Crystal & Symmetry & Functional & Mean Bader charge (Sr) [e] & Mean Bader charge (Pt) [e] & Mean Bader charge (Zn) [e] & Mean Bader charge (Si) [e] \\
\hline
Sr$_2$Pt$_4$ZnSi$_3$ & P$\bar{4}$m2 & r²SCAN & 1.42 & -1.37 & 0.43 & 0.74 \\